First-principles data

When Ba₂Mg₁₆Zn intermetallic (R3m) is calculated with r2SCAN, the electronic density of states at the Fermi level N(EF) is 0.49 per eV per atom.

When the cadmium aluminum bismuth sulfide CdAlBiS (R3m) is calculated with r2SCAN, the G_VRH is 21.43 GPa, the polycrystalline Young's modulus (Hill) is 56.11 GPa, the elastic modulus C11 is 82.69 GPa, the elastic modulus C12 is 33.62 GPa, the elastic modulus C13 is 28.76 GPa and the elastic modulus C33 is 93.41 GPa.

We ran PBEsol on the (100) surface of Mg2LaPt2 (I4/mmm) (10.2 Å film) and found that its WF is 3.57 eV.

When PdTeICl (P-1) is calculated with r²SCAN+rVV10, the electron affinity EEA of the free-standing monolayer is 5.39 eV, the layer height h from lowest to highest nucleus is 6.53 Å, the bulk layer spacing d is 7.64 Å and the closest atomic contact between neighboring layers is 3.57 Å.

When Rb₂Th(BO₃)₂ (R-3m) is calculated with r²SCAN shifted to the HSE06 gap, the refractive index for 589 nm light polarised normal to the c axis is 1.73 and the refractive index along the c axis at 589 nm is 1.66.

We ran r2SCAN on MnRh₄CuIn₂ intermetallic (P4/mmm) and found that its bulk modulus is 180 GPa.

When akimotoite (MgSiO3) (R-3) is calculated with r2SCAN, the conduction-band Fröhlich electron–phonon coupling constant is 1.68, the electron-polaron binding energy Eb is 175 meV, the polaron-renormalized electron effective mass is 0.56 m0 and the mean LO phonon frequency ωLO is 102 meV.

When HoP₃O₉ (Cc) is calculated with r²SCAN shifted to the HSE06 gap, the n(0) is 1.55, the electronic contribution to the dielectric constant is 2.41, the RI at 589 nm is 1.56, the long-wavelength Δn is 0.014, the optical anisotropy Δn (589 nm) is 0.015 and the Abbe value is 78.

We ran LDA on CaSF (C2/m) and found that its average volume per atom is 16.6 Å³ per atom.

We ran TPSS on BaMgAu₂Sn intermetallic (I-4m2) (remark: doubtful: it includes the strain energy of another functional's geometry) and found that its formation energy from the elements is -0.60 eV atom⁻¹.

We ran r²SCAN+U+rVV10 on Al2VCl8 (C2/c) and found that its mh* along b is 24 m0.

When the beryllium zinc tin arsenide BeZnSn₂As₄ (I-42m) is calculated with r2SCAN, the C11 is 105 GPa, the C12 is 46.1 GPa, the C13 is 47.4 GPa, the C33 is 100 GPa, the C44 is 51.9 GPa and the C66 is 51.4 GPa.

We ran PBEsol on Nb4Si (P4/nbm) and found that its mass density is 7.92 g/cm3 and its total DOS at the Fermi energy is 0.76 per eV per atom. In experiments on Nb4Si (hexagonal), the density is 8.01 g/cm³ (theoretical density).

We ran v2-sregTM on ordered HfS₀.₄Se₁.₂Te₀.₄ (P3m1) (biaxial ε∥ = +1.2%, (0001) plane) and found that its DOS within ~0.4 eV of EF is 0.195 states/eV per atom.

We ran r2SCAN on BaCaAu5Si2 (P4/mmm) and found that its unscreened free-electron (Drude) plasma energy is 4.20 eV, its lowest unscreened intraband plasma energy over electric-field directions is 3.42 eV, its lowest plasmon excitation energy is 11.18 eV, its −ε1/ε2 at 633 nm is 0.38, its total solar absorptance of an opaque surface is 47 % and its visible light transmittance of a 10 nm film is 39 %.

When fluorine incorporated on the oxygen sublattice in SrCuSbOSe₂ (P2₁/m) (at the defect's most favorable μ limit) is calculated with r²SCAN with HSE06 band edges, the formation energy (charge 0, Fermi level at VBM) is 1.40 eV and the formation energy (charge -1, Fermi level at VBM) is 2.89 eV.